First-principles data

[r2SCAN+U] FeBiLaBaO6 in Cm, monoclinic: calculated E_g = 0.0 eV
[RS-DDH] AlNH2 in Cm, monoclinic: calculated E_g = 6.6 eV
[HSE12s] In3Ag2Co2Sb3 in P3m1, at 8 GPa: calculated E_g = 0.0 eV
[HSE06 hybrid DFT] MoWNbTa, (110) thin film, about 9 Å thick, with Ru for the outermost Mo: calculated E_g = 0.0 eV
[r2SCAN+rVV10] triclinic tetrathiafulvalene (C6H4S4), at 4 GPa: calculated E_g = 1.5 eV
[LDA (VWN)+SOC] ZnRh2Ti in P4/mmm, tetragonal: calculated E_g = 0.0 eV
[DD-r2SCANH] ZnHoCsTe3 in Cmcm, orthorhombic, on the r2SCAN+rVV10 structure (remark: 4f levels left out): calculated E_g = 2.5 eV; vs expt.: band gap 2.12 eV (approximate value)
[HSE06 hybrid DFT] Ni4Pt2Ge in P1: calculated E_g = 0.0 eV
[r2SCAN+rVV10] Sr4SeS3 in C2/m, monoclinic: calculated E_g = 2.7 eV
[HSE06 hybrid DFT] Co2Zn2Si in P-3m1: calculated E_g = 0.0 eV
[GW (G0W0@r2SCAN)] ZnMg4O5 in C2/m, monoclinic: calculated E_g = 6.5 eV
[HSE06 hybrid DFT] AgGaxIn1−xO2 (x = 0.367) in R-3m, rhombohedral, configurationally random alloy: calculated E_g = 1.7 eV
[HSE06+D3] TiGeO3 in R-3, rhombohedral: calculated E_g = 1.9 eV
[HSE06 hybrid DFT] Zn2Pd2MgSr in P-3m1, trigonal: calculated E_g = 0.0 eV
[HSE06 hybrid DFT] ZnSrBaSe3 in Pnma, orthorhombic: calculated E_g = 2.7 eV
[DSH] Zn5S3Te2 in C2, monoclinic, -1.5% uniaxial strain along [010]: calculated E_g = 2.9 eV
[DFT (PBEsol)] Pt3Hf2 in Cmcm, orthorhombic, on the lattice of Ti2Pt3: calculated E_g = 0.0 eV
[HSE06+D3] PdSiTe2 in I-42d, tetragonal: calculated E_g = 0.4 eV
[HSE06 hybrid DFT] TcTa15LaBa7O48 in P3, trigonal: calculated E_g = 3.8 eV
[rVV10] PoCl in C2/m, monoclinic, +2.25% biaxial strain in the (001) plane: calculated E_g = 0.2 eV
[r2SCAN meta-GGA] BiSnInMg, (110) thin film, about 7 Å thick (on the ordered crystal's own axes), with Cd for the outermost In: calculated E_g = 0.0 eV
[HSE06 hybrid DFT] Na3H2At in I4/mmm, tetragonal: calculated E_g = 4.2 eV
[r2SCAN+rVV10] TlRbS in P3m1, trigonal: calculated E_g = 1.8 eV
[r2SCAN+U+rVV10] Cr2LiRb3Br9 in P-3m1, trigonal: calculated E_g = 0.2 eV
[DFT-LDA] Ti3Si5 in P-62m, hexagonal, on the lattice of Sc3Si5: calculated E_g = 0.0 eV
[HSE06 hybrid DFT] K6MnF12 in R-3: calculated E_g = 0.0 eV
[HISS+SOC] Pt3Pd in Cmmm, on the lattice of Pt3Cu: calculated E_g = 0.0 eV
[HSE06 hybrid DFT] NaSnSbTe3 in P3m1: calculated E_g = 0.8 eV
[HSE06 hybrid DFT] defect chalcopyrite Ga2ZnTe4: calculated E_g = 1.8 eV; vs expt.: band gap 1.35 eV (defect chalcopyrite, 298 K, structure assignment uncertain)
[HSE06 hybrid DFT] Ga2Se2S in Cc, monoclinic: calculated E_g = 2.6 eV
[HSE06 hybrid DFT] Co2Mn(PO4)2 in P21/c: calculated E_g = 4.5 eV
[HSE06 hybrid DFT] BiAuCa in R3m, rhombohedral: calculated E_g = 0.0 eV